Computed values

| Compound | Symmetry | System | Method | Remark | Result |
|---|---|---|---|---|---|
| SbSeCl | R-3m | - | r2SCAN+D4 | - | atomic volume 28.5 Å3/atom |
| Na3PaV2Te6 | C2/m | - | r2SCAN+rVV10 | - | saturation magnetic polarisation Js 0.21 T |
| Cs2TlAgF6 (100) | Fm-3m | - | r2SCAN+rVV10 | - | surface energy σ 0.47 J/m² |
| NdCu2O4 | C2/c | - | r2SCANh | 4f moments left out | total magnetic moment per atom 0.00 μB per atom |
| C20H14Br2O2 | P-1 | - | r2SCAN+rVV10 | - | effective mass of electrons 8.50 mₑ |
| Y8AuSb3Te4 | R-3m | - | r2SCAN+rVV10 | - | Y 4d PDOS per atom integrated over occupied states 2.1; Y 4d-band center vs. EF (occupied states) -2.86 eV; Au 5d PDOS per atom integrated over occupied states 9.5; Au 5d-band center vs. EF (occupied states) -5.07 eV; Sb 5s PDOS per atom integrated over occupied states 1.5; Sb 5s-band center vs. EF (occupied states) -9.80 eV |
| CaLaSe2 | I41/amd | - | r2SCAN+rVV10 | - | La 5d PDOS per atom integrated over occupied states 2.2; La 4f PDOS per atom integrated over occupied states 0.2; La 4f-band center vs. EF (occupied states) -2.99 eV; Se 4p PDOS per atom integrated over occupied states 4.9; Se 4p-band center vs. EF (occupied states) -4.36 eV |
| ZrCo2P2 | P-3m1 | at 1.5 GPa | HSE | - | lowest Γ-point phonon frequency excluding acoustic modes (imaginary reported as negative) 184.5 1/cm |
| Al8Ge | I4/mmm | - | r²SCAN | - | bulk modulus B0 89 GPa |
| Er3CuSiS7 | P63 | - | r²SCAN | - | average LO phonon energy 31 meV |
| ZrPdAuSn | F-43m | - | HSE | - | ΔHf -0.65 eV atom⁻¹ |
| Rb3K2CuAsP | R-3m | R-3m order with 100% unlike pairs | r²SCAN | - | energy relative to the R3m ordering 0.023 meV/atom |